Simulation summary

Na2(H2SeO3)(SeO4)·H2O (space group #36) | HSE | calculated lowest direct bandgap: 6.36 eV | calculated band gap with SOC: 6.31 eV
Cs3Zn2CoF9 (space group #166) | r2SCAN+U | calculated lowest direct bandgap: 3.68 eV
CaAlGeCl7 (space group #143) | HSE | calculated lowest direct bandgap: 5.73 eV
AgC12N2H8Cl (space group #5) | r2SCAN+rVV10 | calculated lowest direct bandgap: 1.61 eV
K4Hf5O12 (space group #164) | HSE | calculated lowest direct bandgap: 4.73 eV | calculated band gap with SOC: 4.73 eV | calculated spin-orbit-corrected direct band-gap energy: 4.73 eV
La2Sn2O7 pyrochlore | HSE | calculated lowest direct bandgap: 4.48 eV | theoretical density: 6.80 g/cm3 | decomposition energy ΔE_d (compound minus competing phases): -112 meV per atom; vs expt.: band gap = 4.5 eV (pyrochlore)
TiNF (space group #59) | HSE | calculated lowest direct bandgap: 1.76 eV
Sr3Fe2O8 (space group #166) | HSE | calculated lowest direct bandgap: 1.81 eV
FrNp2O6 (space group #2) | HSE | calculated lowest direct bandgap: 3.08 eV
BaAl2S4 (space group Cccm) | HSE | calculated lowest direct bandgap: 4.80 eV | calculated band gap with SOC: 4.78 eV; vs expt.: BaAl2S4 (cubic, Pa-3): band gap = 4.1 eV
Li3BN2 (space group #141) | HSE | calculated lowest direct bandgap: 4.51 eV | calculated band gap with SOC: 4.51 eV
USe2Br2 (space group P-1) | HSE | calculated lowest direct bandgap: 2.31 eV
RbBeGaBr4 (space group #11) | HSE | calculated lowest direct bandgap: 4.04 eV | calculated band gap with SOC: 3.97 eV
NaTlNpCl5 (space group #15) | HSE | calculated lowest direct bandgap: 3.61 eV
ZnBeGe2N4 (space group #82) | HSE | calculated lowest direct bandgap: 3.83 eV
K2PdVS4 (space group #70) | HSE | calculated lowest direct bandgap: 1.03 eV
Zn2AlPN4 (space group #82) | r²SCAN | calculated lowest direct bandgap: 3.96 eV
TlNi2S3 (space group #164) | HSE | calculated lowest direct bandgap: 1.00 eV | calculated band gap with SOC: 0.95 eV | calculated spin-orbit-corrected direct band-gap energy: 0.97 eV
RbCa(CO3)F (space group P-62m) | HSE | calculated lowest direct bandgap: 6.20 eV | calculated band gap with SOC: 6.20 eV
Sm3NS3 (space group #62) | HSE (remark: 4f levels left out) | calculated lowest direct bandgap: 2.09 eV
CsMo2O2(PO4)(P2O7) (space group #13) | HSE | calculated lowest direct bandgap: 3.16 eV
Sr2MnNpO6 (space group #14) | r2SCAN+U | calculated lowest direct bandgap: 1.52 eV | calculated band gap with SOC: 1.34 eV
C16H20Co3N14O12 (space group P-1) | r2SCAN+rVV10 | calculated lowest direct bandgap: 1.28 eV
K3InAs2 (space group #72) | HSE | calculated lowest direct bandgap: 1.30 eV | calculated band gap with SOC: 1.23 eV
MnFe2IrO6 (space group #1) | HSE | calculated lowest direct bandgap: 1.70 eV | theoretical density: 7.33 g/cm3
Mg2SeBr2 (space group #164) | HSE | calculated lowest direct bandgap: 4.25 eV | calculated band gap with SOC: 3.81 eV | calculated spin-orbit-corrected direct band-gap energy: 4.10 eV
InGeTe3 (space group #162) | HSE | calculated lowest direct bandgap: 1.30 eV
RbMgRhF6 (space group Imma) | HSE | calculated lowest direct bandgap: 3.80 eV | calculated band gap with SOC: 3.70 eV
TlLuBeS3 (space group #63) | HSE | calculated lowest direct bandgap: 3.31 eV | calculated band gap with SOC: 2.74 eV | calculated spin-orbit-corrected direct band-gap energy: 3.29 eV
KYMo2O8 (space group #60) | HSE | calculated lowest direct bandgap: 5.03 eV | calculated band gap with SOC: 5.03 eV
B4TeO8 (space group #15) | HSE | calculated lowest direct bandgap: 5.64 eV | calculated band gap with SOC: 5.48 eV | calculated spin-orbit-corrected direct band-gap energy: 5.55 eV
Ca4LaO(BO3)3 (space group #8) | r2SCAN0 | calculated lowest direct bandgap: 7.14 eV